| compound | symmetry | theory | remark | result |
|---|---|---|---|---|
| UO3 | Pm-3m | r2SCAN+U | - | cell volume (4 atoms) 71.04 Å³ |
| Sn$_{3}$BaI$_{8}$ | R$\bar{3}$m, rhombohedral | r2SCAN+rVV10 | - | cell volume (hexagonal axes, Z = 3) 1551 Å³; volume per atom 43.08 Å³ |
| AlMnAu$_{2}$ | Pmma, orthorhombic | r²SCAN | - | cell volume (Z = 2) 130.2 Å³; volume per atom 16.27 Å³ |
| Pt$_{4}$Th$_{3}$ | R$\bar{3}$, rhombohedral | r²SCAN | - | cell volume (hexagonal axes) 954.7 Å³; number of atoms in the cell 42 |
| HfVO4 | I41md | r²SCAN | - | cell volume (24 atoms) 268.1 Å³ |
| SnCuAg$_{2}$ | P2$_{1}$/m, monoclinic | GGA-PBEsol | - | cell volume (Z = 2) 134.3 Å³; volume per atom 16.79 Å³ |
| RhNi$_{5}$Fe$_{6}$ | Cmmm, orthorhombic | r²SCAN | - | cell volume (24 atoms) 276.7 Å³ |
| Cr$_{4}$SbP$_{7}$ | P1, triclinic | r²SCAN | - | cell volume (12 atoms) 162.4 Å³; volume per atom 13.54 Å³ |
| BeSnN2 | Pna21 | r²SCAN | - | cell volume (16 atoms) 175.5 Å³ |
| Cd$_{2}$SeCl$_{2}$ | I$\bar{4}$m2, tetragonal | r2SCAN+D4 | - | cell volume 277.4 Å³; number of formula units Z 2 |
| Hg$_{2}$SiGeO$_{6}$ | R$\bar{3}$, rhombohedral | GGA-PBEsol | - | cell volume (hexagonal axes) 304.9 Å³; number of atoms in the cell 30 |
| ZnPtPdSc | F$\bar{4}$3m, cubic | LDA | - | cell volume (16 atoms) 239.8 Å³ |
| TiO$_{2}$-B | - | GGA-PBE | - | cell volume 293.0 Å³; number of formula units Z 8 |
| MoWN$_{2}$ | Imm2, orthorhombic | GGA-PBEsol | - | cell volume (16 atoms) 159.7 Å³ |
| MnGe$_{4}$S$_{5}$ | I4, tetragonal | r²SCAN | not the ground state | cell volume (20 atoms) 414.5 Å³; volume per atom 20.72 Å³ |
| Au3PSe4 | Pmn21 | GGA-PBEsol | - | cell volume (Z = 2) 373.1 Å³ |
| Fe$_{2}$PbF$_{6}$ | Fddd, orthorhombic | r2SCAN+U | - | cell volume (72 atoms) 1091 Å³ |
| TaPI | P$\bar{6}$m2, hexagonal | PBE+D3(BJ) | - | cell volume (12 atoms) 262.7 Å³ |
| MoMgF$_{8}$ | P2/c, monoclinic | r2SCAN+rVV10 | - | cell volume 1027 Å³; number of atoms in the cell 80 |
| Ni$_{2}$Pt$_{5}$Co$_{2}$Fe | P2/m, monoclinic | EAM (force field) | - | cell volume (10 atoms) 127.6 Å³; volume per atom 12.76 Å³ |
| AuMgRbTe$_{2}$ | Cmme, orthorhombic | r²SCAN | - | cell volume 692.1 Å³; number of atoms in the cell 20 |
| Ni$_{6}$Pt$_{2}$GeSi$_{7}$ | Pm, monoclinic | GGA-PBE | - | cell volume (16 atoms) 211.6 Å³ |
| C$_{10}$H$_{6}$As$_{4}$Te$_{4}$ | Fmmm, orthorhombic | r2SCAN+D3(BJ) | - | cell volume 1858 Å³; number of formula units Z 4; volume per atom 19.36 Å³ |
| Cu3Au-type Cu$_{3}$Pt | - | PET-OMat (a learned potential that was trained on PBE), at its own relaxed structure and not DFT's | - | cell volume (4 atoms) 51.32 Å³; volume per atom 12.83 Å³ |
| PdSe | P4$_{2}$/m, tetragonal | GGA-PBEsol | - | cell volume (Z = 8) 312.3 Å³; volume per atom 19.52 Å³ |
| anti-K2NiF4-type Ca$_{4}$Sb$_{2}$O | - | LDA | - | cell volume (Z = 2) 335.0 Å³ |
| LaKS$_{2}$ | R$\bar{3}$m, rhombohedral | GGA-PBEsol | - | cell volume (hexagonal axes) 338.1 Å³; number of atoms in the cell 12 |
| Mg4Ti3VN8 | R-3m | r²SCAN | - | cell volume (hexagonal axes, 48 atoms) 463.2 Å³; volume per atom 9.650 Å³ |
| AlInN2 | P3m1 | LDA | - | cell volume (4 atoms) 50.13 Å³ |
| Sr$_{3}$BaSe$_{3}$Te | Immm, orthorhombic | GGA-PBEsol | - | cell volume 528.6 Å³; number of formula units Z 2 |
| Sn$_{2}$PdRuTa$_{2}$ | I$\bar{4}$2d, tetragonal | r²SCAN | - | cell volume 473.8 Å³; number of atoms in the cell 24 |
| orthorhombic perovskite ScYO$_{3}$ | - | GGA-PBEsol | - | cell volume (Z = 4) 241.1 Å³ |